Simulation summary

SrCa3Zn2N2As2 in Pm by PET-OMat-S (machine-learned potential) => conventional cell volume 208.9 Å³, number of formula units Z 1
SiGa in I-4m2 by SevenNet-0 (machine-learned potential) => volume of the conventional unit cell (4 atoms) 69.41 Å³
Y3Ni2Zn3 in P-62m by r²SCAN => unit cell volume 155.7 Å³, number of atoms in the cell 8
TiMo2Al in P4/mmm by r²SCAN => unit-cell volume (4 atoms) 62.91 Å³, volume per atom 15.73 Å³